| crystal | symmetry | case | lab value | theory | result |
|---|---|---|---|---|---|
| CaFeNiSi2 | I-4m2 | - | - | r2SCAN meta-GGA | convex hull distance ΔE_hull 29 meV/atom; cohesive energy (E_coh) 4.64 eV/atom; DOS at the Fermi level 0.70 per eV per atom; γ_bare 8.30 mJ/(mol K²); mass density 4.53 g/cm³ |
| Pt3Ga | - | - | - | r2SCAN meta-GGA | relative volume change upon formation from the pure elements -8.03 %; enthalpy of formation -185.2 kJ/mol; signed distance to the convex hull of competing phases (negative if stable) -19.2 kJ/mol; Young's modulus of elasticity 191 GPa; incompressibility 234 GPa; isotropic shear modulus G 70 GPa |
| Sr3Ge2B6O16 | P-1 | - | - | r2SCAN meta-GGA | vib. entropy (50 K) 27 J/(mol K); vib. entropy (100 K) 100 J/(mol K); vib. entropy (200 K) 256 J/(mol K); vib. entropy (298 K) 397 J/(mol K); vib. entropy (600 K) 740 J/(mol K); vib. entropy (1000 K) 1048 J/(mol K) |
| OPRuY | #129 | - | - | PBEsol+DMFT | electronic heat capacity coefficient 3.944 mJ/(mol K²) |
| Co9Nb2Sc | #166 | - | - | r2SCAN meta-GGA | convex hull distance ΔE_hull 37 meV/atom; cohesive energy (E_coh) 5.03 eV/atom; DOS at the Fermi level 1.02 per eV per atom; γ_bare 29.0 mJ/(mol K²); mass density 8.19 g/cm³ |
| NiSiSm | #109 | - | - | PBEsol+DMFT | electronic heat capacity coefficient 5.991 mJ/(mol K²) |
| IrNi9Pt2 | #123 | - | - | r2SCAN meta-GGA | convex hull distance ΔE_hull 12 meV/atom; cohesive energy (E_coh) 5.08 eV/atom; DOS at the Fermi level 1.20 per eV per atom; γ_bare 34.1 mJ/(mol K²); mass density 13 g/cm³; formation energy with SOC -0.052 eV/atom |
| Cu3Ni2 | #71 | - | - | PBEsol+DMFT | electronic heat capacity coefficient 14.555 mJ/(mol K²) |
| YCo3Ga2 | P6/mmm | - | - | r2SCAN meta-GGA | convex hull distance ΔE_hull 76 meV/atom; cohesive energy (E_coh) 4.31 eV/atom; DOS at the Fermi level 0.56 per eV per atom; γ_bare 7.92 mJ/(mol K²); mass density 7.57 g/cm³ |
| N3Sb12SnTiZr19 | #149 | temperature: 300 | - | self-consistent phonons (a learned potential corrected by r2SCAN, on DFT's structure as the potential relaxed it when warm) | S_vib (300 K, SCPH, r2SCAN-corrected MLIP) 1217 J/(mol K); anharmonicity measure σ^A at room temperature without zero-point motion (SCPH, r2SCAN-corrected potential) 0.19 |
| AsIn3P2 | #31 | - | - | r2SCAN meta-GGA | lowest zone-center optical phonon frequency (negative if imaginary) 45.22 cm⁻¹; mean linear expansion coefficient α at room temperature 4.632 ×10⁻⁶ K⁻¹; average Grüneisen parameter at room temperature 0.627; constant-pressure heat capacity at room temperature 138.24 J/(mol K); entropy at 298.15 K 205.20 J/(mol K) |
| Ho5Mg24 | #217 | - | - | r2SCAN meta-GGA | convex hull distance ΔE_hull 4 meV/atom; DOS at the Fermi level 0.61 per eV per atom; γ_bare 41.5 mJ/(mol K²); mass density 3.32 g/cm³ |
| Zn4Zr5 | #193 | - | - | r2SCAN meta-GGA | convex hull distance ΔE_hull 55 meV/atom; cohesive energy (E_coh) 4.05 eV/atom; DOS at the Fermi level 0.68 per eV per atom; γ_bare 14.40 mJ/(mol K²); mass density 6.92 g/cm³ |
| Pb2S3Sn | #164 | - | - | PET-OMAD-S (machine-learned potential) | entropy at 298.15 K 272.82 J/(mol K) |
| Ge2Mg2NP3 | #5 | - | - | r2SCAN meta-GGA | mean linear expansion coefficient α at room temperature 4.389 ×10⁻⁶ K⁻¹; average Grüneisen parameter at room temperature 0.609; constant-pressure heat capacity at room temperature 166.64 J/(mol K); entropy at 298.15 K 182.08 J/(mol K) |
| Se | Pbam | - | Se (P3121): cohesive energy 56.7 kcal/mol; Se (phase not stated): density 4.79 g/cm³ (given as specific gravity) | r2SCAN+rVV10 | convex hull distance ΔE_hull 158 meV/atom; cohesive energy (E_coh) 2.54 eV/atom; DOS at the Fermi level 0.45 per eV per atom; γ_bare 1.07 mJ/(mol K²); mass density 5.25 g/cm³ |
| Sr7Al4Ge9 | Fmm2 | - | - | r2SCAN meta-GGA | convex hull distance ΔE_hull 38 meV/atom; cohesive energy (E_coh) 3.66 eV/atom; DOS at the Fermi level 0.37 per eV per atom; γ_bare 17.4 mJ/(mol K²); mass density 4.37 g/cm³ |
| Ta2W | #139 | - | - | r2SCAN meta-GGA | lowest zone-center optical phonon frequency (negative if imaginary) 144.7 cm⁻¹; mean linear expansion coefficient α at room temperature 5.547 ×10⁻⁶ K⁻¹; average Grüneisen parameter at room temperature 1.642; constant-pressure heat capacity at room temperature 74.46 J/(mol K); entropy at 298.15 K 110.85 J/(mol K) |
| Ir2Ni | #164 | +2% uniaxial strain along [11-20], other dimensions held | - | PBEsol+DMFT | electronic heat capacity coefficient 11.010 mJ/(mol K²) |
| La21V8C12Bi7 | Fm-3m | - | - | r2SCAN meta-GGA | convex hull distance ΔE_hull 0.0 meV/atom; cohesive energy (E_coh) 5.46 eV/atom; DOS at the Fermi level 0.30 per eV per atom; γ_bare 33.6 mJ/(mol K²); mass density 6.90 g/cm³; formation energy with SOC -0.722 eV/atom |
| T′-phase lanthanum cuprate (La2CuO4) | - | +1.6% biaxial strain in the (100) plane | - | PBEsol+DMFT | electronic heat capacity coefficient 2.499 mJ/(mol K²) |
| Hg1201 (Ba2CuHgO4) | #123 | - | - | r2SCAN meta-GGA | vib. entropy (50 K) 32.8 J/(mol K); vib. entropy (100 K) 88.0 J/(mol K); vib. entropy (200 K) 178.4 J/(mol K); vib. entropy (298 K) 244.0 J/(mol K); vib. entropy (600 K) 372.8 J/(mol K); vib. entropy (1000 K) 472.0 J/(mol K) |
| C3Cr2Ti2 | #12 | - | - | r2SCAN meta-GGA | convex hull distance ΔE_hull 27 meV/atom; cohesive energy (E_coh) 6.13 eV/atom; DOS at the Fermi level 0.44 per eV per atom; γ_bare 7.28 mJ/(mol K²); mass density 5.32 g/cm³ |
| CeRh2Si2 | #139 | - | Sommerfeld coefficient 22.8 mJ/(mol K²) (specific heat) | r2SCAN meta-GGA | convex hull distance ΔE_hull 0.0 meV/atom; cohesive energy (E_coh) 5.96 eV/atom; DOS at the Fermi level 0.66 per eV per atom; γ_bare 7.80 mJ/(mol K²); mass density 7.91 g/cm³ |